niobium indium carbide in R3m, rhombohedral by PET-MAD-S 1.6 (machine-learned potential) → unit cell volume (hexagonal axes) 189.7 Å³, number of formula units Z 3
ScB2N3 in R32, rhombohedral by r2SCAN+rVV10 → unit-cell volume (hexagonal axes) 385.4 Å³, number of atoms in the cell 36, volume per atom 10.70 Å³
NbVMo2F12 in I4/mmm, tetragonal by PBEsol (remark: not the ground state; doubtful: two programs disagree under PBEsol) → cell volume V 522.2 Å³, number of atoms in the cell 32
FeOCl in Pmmn by vdW-DF3-opt2 → unit cell volume (Z = 2) 95.22 Å³, volume per atom 15.87 Å³
WNb4 in C2/m, monoclinic by PET-OMAD-S (machine-learned potential) → unit cell volume 171.1 Å³, number of atoms in the cell 10, volume per atom 17.11 Å³
Pt3Pd5Si8 in Cm by PBE → conventional cell volume 485.7 Å³, number of atoms in the cell 32, volume per atom 15.18 Å³
CdSn4Te5 in I4/mmm, tetragonal by r2SCAN → unit cell volume 628.8 Å³, number of formula units Z 2
Zn2GePbP4 in I-4, tetragonal by r2SCAN → unit cell volume (16 atoms) 348.8 Å³